Computed values

Ba2SnS4 (P21/m) by r²SCAN → avg. distance from Sn to its 4 NNs 2.386 Å